{"compound": "cubic AlW₄S₈", "space_group": "F-43m", "method": "DFT-r2SCAN", "R at λ = 450 nm [%]": 38, "R at λ = 550 nm [%]": 37, "R at λ = 633 nm [%]": 34, "R at λ = 650 nm [%]": 34}
{"compound": "tetragonal CuZn₂AlSe₄", "space_group": "I-42m", "system": "magnesium on the copper site, in the growth environment that most promotes this defect", "method": "r²SCAN with HSE06 band edges", "ΔHf (EF = E_VBM + Eg/2) [eV]": 0.50}
{"compound": "Ta2ON2", "space_group": "Imm2", "method": "DFT-r2SCAN", "formation energy [eV per atom]": -1.8}
{"compound": "tetragonal Y₂AsBi", "space_group": "P4/nmm", "method": "DFT (LDA)", "volume per atom [A^3/atom]": 30}